DFT results

Crystal & Symmetry & Theory & Result \\
\hline
monoclinic magnesium dimolybdate & P2$_{1}$/c, No. 14 & r²SCAN & Fröhlich α (electrons) 5.03; binding energy of the electron polaron 358 meV; average ħω_LO 68 meV \\
triclinic PbBiO$_{5}$P & P$\bar{1}$, No. 2 & r²SCAN & Fröhlich α (electrons) 3.17; binding energy of the electron polaron 153 meV; electron-polaron mass m$_{pol}$ 1.6 mₑ; hole Fröhlich coupling constant 5.90; average ħω_LO 46 meV \\
hexagonal CuLuO$_{2}$ & P6$_{3}$/mmc, No. 194 & r²SCAN & Fröhlich α (electrons) 1.56; binding energy of the electron polaron 83 meV; electron-polaron mass m$_{pol}$ 0.92 mₑ; hole Fröhlich coupling constant 4.20; polaron binding energy for holes 237 meV; hole polaron effective mass 14 mₑ \\
Er2Sn2O7 & Fd-3m & r²SCAN & Fröhlich α (electrons) 1.85; binding energy of the electron polaron 110 meV; electron-polaron mass m$_{pol}$ 0.50 mₑ; hole Fröhlich coupling constant 4.00; polaron binding energy for holes 246 meV; hole polaron effective mass 5.1 mₑ \\
rhombohedral AlY$_{3}$O$_{6}$ & R$\bar{3}$, No. 148 & r²SCAN & Fröhlich α (electrons) 3.38; binding energy of the electron polaron 280 meV; electron-polaron mass m$_{pol}$ 3.8 mₑ; hole Fröhlich coupling constant 3.96; polaron binding energy for holes 331 meV \\
monoclinic Sn$_{2}$BaF$_{6}$ & C2/c, No. 15 & r²SCAN & Fröhlich α (electrons) 6.56; hole Fröhlich coupling constant 12.5; average ħω_LO 30 meV \\
triclinic Ag$_{6}$SeSF$_{2}$ & P1, No. 1 & r²SCAN & Fröhlich α (electrons) 1.19; binding energy of the electron polaron 22 meV; electron-polaron mass m$_{pol}$ 0.49 mₑ; average ħω_LO 18 meV \\
tetragonal HfLa$_{2}$N$_{2}$Te$_{2}$ & I4/mmm, No. 139 & r²SCAN & Fröhlich α (electrons) 1.36; binding energy of the electron polaron 47 meV; electron-polaron mass m$_{pol}$ 0.54 mₑ; hole Fröhlich coupling constant 1.23; polaron binding energy for holes 46 meV; hole polaron effective mass 0.57 mₑ \\